DFT results

Calculations on monoclinic EuSn(AsO4)2 (No. 12) with DFT-r2SCAN yield a formation energy from the elements of -1.88 eV atom⁻¹.
Calculations on tetragonal Pd12AlBi3 (No. 123) with DFT-r2SCAN yield an interband imaginary permittivity ε″ at 0.5 eV of 34, an interband imaginary permittivity ε″ at 0.75 eV of 33, an interband imaginary permittivity ε″ at 1 eV of 44, an interband imaginary permittivity ε″ at 1.25 eV of 37, an interband imaginary permittivity ε″ at 1.5 eV of 37 and an interband imaginary permittivity ε″ at 2 eV of 36.